Calculated properties

Sc4PtCdAlGa in R3m
functional: PBEsol
unit cell volume (hexagonal axes, Z = 3): 453.7 Å³
volume per atom: 18.90 Å³

TiTe in P6₃/mmc
functional: r2SCAN+rVV10
cell volume V (4 atoms): 90.72 Å³

CuFe₂Ge in F-43m
functional: r2SCAN
unit-cell volume (Z = 4): 196.5 Å³
volume per atom: 12.28 Å³

RuGe₂Al₆ in P-62m
functional: TM
unit cell volume: 144.2 Å³
number of atoms in the cell: 9

In₂Ni₄Mg₃ in P-3m1
functional: r2SCAN
unit-cell volume (9 atoms): 133.9 Å³

hexagonal PdTe
functional: HSE06
conventional cell volume (Z = 2): 85.46 Å³

VO₄Se in P2₁/c
functional: r2SCAN+U
volume of the unit cell: 309.6 Å³
number of atoms in the cell: 24
volume per atom: 12.90 Å³

Cu4Al4S4TeSe3 in Pm
functional: PET-MAD-S 1.6 (machine-learned potential)
unit cell volume: 329.1 Å³
number of formula units Z: 1
volume per atom: 20.57 Å³

Al₁₈Ni₂Co₅Ru in Cm
functional: PBE
unit cell volume: 734.2 Å³
number of formula units Z: 2
volume per atom: 14.12 Å³

hexagonal close-packed Na
functional: r2SCAN+D3(BJ)
unit cell volume: 72.60 Å³
number of atoms in the cell: 2
volume per atom: 36.30 Å³

TiZrN₂ in R-3m
functional: LDA
unit cell volume (hexagonal axes): 124.1 Å³
number of atoms in the cell: 12
volume per atom: 10.35 Å³

Hf2TiS3Se3 in P3m1
functional: rVV10
cell volume (Z = 1): 209.1 Å³
volume per atom: 23.24 Å³

VBe₂N₃ in Cmc2₁
functional: r2SCAN
cell volume V: 208.3 Å³
number of atoms in the cell: 24
volume per atom: 8.680 Å³

TaPb₂FeO₆ in Fm-3m
functional: PBEsol
remark: not the ground state
volume of the conventional unit cell: 510.5 Å³
number of formula units Z: 4

WGe₂ in I4/mmm
functional: RPBE
unit-cell volume: 93.97 Å³
number of atoms in the cell: 6

Ti₃HfN₄ in P-6m2
functional: PBEsol
conventional cell volume (8 atoms): 78.74 Å³